First-principles data

r2SCAN+U predicts that PdF2-type CoF2 has an elastic constant C11 of 196 GPa, an elastic constant C12 of 94.3 GPa and an elastic constant C44 of 50.8 GPa.

r2SCAN+rVV10 gives La4Sb3As (Cmmm) an elastic constant C11 of 105 GPa, an elastic constant C12 of 17.7 GPa, an elastic constant C13 of 57.3 GPa, an elastic constant C22 of 145 GPa, an elastic constant C23 of 18.2 GPa and an elastic constant C33 of 104 GPa.

r²SCAN predicts that SrLaSi2 (Amm2) has an elastic constant C44 of 38.6 GPa, an elastic constant C55 of 27.4 GPa and an elastic constant C66 of 56.4 GPa.

r²SCAN predicts that Nb5MoRu2 (I4/mmm) has an elastic constant C11 of 417 GPa, an elastic constant C12 of 124 GPa, an elastic constant C13 of 143 GPa, an elastic constant C33 of 402 GPa, an elastic constant C44 of 71.9 GPa and an elastic constant C66 of 69.9 GPa.

r2SCAN+U predicts that Cr4O3F9 (P1) has an elastic constant C45 of 5.3 GPa, an elastic constant C46 of -3.5 GPa and an elastic constant C56 of -33.8 GPa.

r2SCAN+U+rVV10 predicts that Al2TiCl8 (P21/c) has an elastic constant C11 of 41.8 GPa, an elastic constant C12 of 6.3 GPa, an elastic constant C13 of 5.4 GPa, an elastic constant C22 of 14.0 GPa, an elastic constant C23 of 9.0 GPa and an elastic constant C33 of 16.1 GPa.

r²SCAN predicts that Cu3Au2Zn4 (C2/m) has an elastic constant C44 of 60.1 GPa, an elastic constant C55 of 31.6 GPa, an elastic constant C66 of 59.4 GPa, an elastic constant C15 of 22.2 GPa, an elastic constant C25 of -3.6 GPa and an elastic constant C35 of -17.8 GPa.

r2SCAN+U gives YCoFeO5 (P21/c) an elastic constant C44 of 79.7 GPa, an elastic constant C55 of 79.4 GPa, an elastic constant C66 of 85.7 GPa, an elastic constant C15 of 1.3 GPa, an elastic constant C25 of -0.7 GPa and an elastic constant C35 of 4.4 GPa.